Calculated properties

r²SCAN+rVV10 with HSE06 band edges gives F on S's site in Se2S (C2) (in the growth that favours it most) a formation energy for E<sub>F</sub> in the middle of the band gap of 1.03 eV.